Simulation summary

CuLi₂O₂ [No. 71] (at 600 K) was studied in r2SCAN, where its 100 × F_cubic/F_harmonic at classical thermal displacements equals 28, its 100 × τ_4ph⁻¹/τ_total⁻¹ for heat-carrying modes equals 12 and its percentage of lattice thermal conductivity from wave-like tunnelling equals 4.
Within r2SCAN+U, ordered W₀.₅Mo₀.₅O₂ [No. 65] (at 300 K) is found to have a 100 × F_cubic/F_harmonic at classical thermal displacements of 14, a 100 × τ_4ph⁻¹/τ_total⁻¹ for heat-carrying modes of 4 and a percentage of lattice thermal conductivity from wave-like tunnelling of 1.
Within r2SCAN, Ho₂O₂Se [No. 164] (at 600 K) is found to have a 100 × F_cubic/F_harmonic at classical thermal displacements of 20, a 100 × τ_4ph⁻¹/τ_total⁻¹ for heat-carrying modes of 11 and a percentage of lattice thermal conductivity from wave-like tunnelling of 2.
CoAgPO₄ [No. 2] (at 300 K) was studied in r2SCAN+U, where its 100 × F_cubic/F_harmonic at classical thermal displacements equals 15, its 100 × τ_4ph⁻¹/τ_total⁻¹ for heat-carrying modes equals 19 and its percentage of lattice thermal conductivity from wave-like tunnelling equals 43.